DFT results

Q: What does PBEsol, harmonic, at constant volume give for Tl2MgSnTe4 (space group I-42m) (element: Tl)?
A: The harmonic heat capacity at 298 K by PBEsol is 195.2 J/(mol K).